Q: What does r2SCAN give for hexagonal Zr2RuAl3 (space group P63/mmc, No. 194)?
A: The volume dependence of the magnetic moment, ∂ln m/∂ln V is 1.48 and the bulk modulus is 145 GPa.

Task: estimate the r2SCAN result for tetragonal Pd2Pt (space group I4/mmm, No. 139).
Answer: volume dependence of the magnetic moment, ∂ln m/∂ln V 1.39

Q: What does r2SCAN give for cubic Sc6CBi2 (space group Fm-3m, No. 225)?
A: The volume dependence of the magnetic moment, ∂ln m/∂ln V is 1.03 and the bulk modulus is 74.0 GPa.

Task: estimate the r2SCAN result for orthorhombic MgTi5Pd6 (space group Immm, No. 71).
Answer: volume dependence of the magnetic moment, ∂ln m/∂ln V 1.20 and bulk modulus 151 GPa

Q: What does r2SCAN give for hexagonal VMnIr6 (space group P-6m2, No. 187)?
A: The volume dependence of the magnetic moment, ∂ln m/∂ln V is 1.31 and the bulk modulus is 314 GPa.

Q: What does r2SCAN give for tetragonal Y2ScZn2 (space group P4/mbm, No. 127)?
A: The volume dependence of the magnetic moment, ∂ln m/∂ln V is 1.05 and the bulk modulus is 63.1 GPa.

Q: What does r2SCAN give for CuIrO4 (space group I41md)?
A: The volume dependence of the magnetic moment, ∂ln m/∂ln V is 2.81 and the bulk modulus is 216 GPa.

Task: estimate the r2SCAN result for monoclinic Fe2RhAl4 (space group P2/m, No. 10).
Answer: volume dependence of the magnetic moment, ∂ln m/∂ln V 1.53 and bulk modulus 132 GPa

Task: estimate the r2SCAN result for tetragonal Sc4Co3Ag (space group P4/mmm, No. 123).
Answer: volume dependence of the magnetic moment, ∂ln m/∂ln V 1.64 and bulk modulus 93.9 GPa

Q: What does r2SCAN give for Mn11Pd21 (space group P4/mmm)?
A: The volume dependence of the magnetic moment, ∂ln m/∂ln V is 0.29 and the bulk modulus is 151 GPa.

Q: What does r2SCAN give for tetragonal CrNi15Zn4 (space group P4/mmm, No. 123)?
A: The volume dependence of the magnetic moment, ∂ln m/∂ln V is 1.41 and the bulk modulus is 193 GPa.

Task: estimate the r2SCAN result for tetragonal Co4NiIr4 (space group I4/mmm, No. 139).
Answer: volume dependence of the magnetic moment, ∂ln m/∂ln V 1.05 and bulk modulus 273 GPa

Q: What does r2SCAN give for orthorhombic Sr2CoCuSn4 (space group Amm2, No. 38)?
A: The volume dependence of the magnetic moment, ∂ln m/∂ln V is 0.94 and the bulk modulus is 54.0 GPa.

Q: What does r²SCAN+U+rVV10 give for monoclinic Ag3MnCl7 (space group Cm, No. 8)?
A: The volume dependence of the magnetic moment, ∂ln m/∂ln V is 0.54 and the bulk modulus is 25.6 GPa.

Task: estimate the r2SCAN result for orthorhombic WMo2Fe (space group Cmmm, No. 65).
Answer: volume dependence of the magnetic moment, ∂ln m/∂ln V 1.06 and bulk modulus 246 GPa

Q: What does r2SCAN give for cubic MnRhPt6 (space group Fm-3m, No. 225)?
A: The volume dependence of the magnetic moment, ∂ln m/∂ln V is 0.52 and the bulk modulus is 250 GPa.

Task: estimate the r2SCAN result for monoclinic Sr2Co2CP2 (space group C2/m, No. 12).
Answer: volume dependence of the magnetic moment, ∂ln m/∂ln V 3.25 and bulk modulus 76.6 GPa

Q: What does r2SCAN give for orthorhombic Ti3Rh (space group Cmcm, No. 63)?
A: The volume dependence of the magnetic moment, ∂ln m/∂ln V is 3.07 and the bulk modulus is 148 GPa.

Q: What does r²SCAN+U give for Ba3LaFe2O9 (space group P-3m1)?
A: The volume dependence of the magnetic moment, ∂ln m/∂ln V is 0.43 and the bulk modulus is 115 GPa.

Task: estimate the r²SCAN+rVV10 result for hexagonal Sr3InO (space group P63/mmc, No. 194).
Answer: volume dependence of the magnetic moment, ∂ln m/∂ln V 1.12 and bulk modulus 35.1 GPa

Task: estimate the r2SCAN result for cubic Ba2MnNbS6 (space group Fm-3m, No. 225).
Answer: volume dependence of the magnetic moment, ∂ln m/∂ln V 0.63 and bulk modulus 65.2 GPa

Q: What does r2SCAN give for orthorhombic MnRhSi (space group Pnma, No. 62)?
A: The volume dependence of the magnetic moment, ∂ln m/∂ln V is 0.54 and the bulk modulus is 148 GPa.

Q: What does r2SCAN give for monoclinic Sr2Mn2P2N (space group C2/m, No. 12)?
A: The volume dependence of the magnetic moment, ∂ln m/∂ln V is 0.71 and the bulk modulus is 63.6 GPa.

Q: What does r2SCAN give for tetragonal MnGaGe (space group P4/nmm, No. 129)?
A: The volume dependence of the magnetic moment, ∂ln m/∂ln V is 0.84 and the bulk modulus is 74.5 GPa.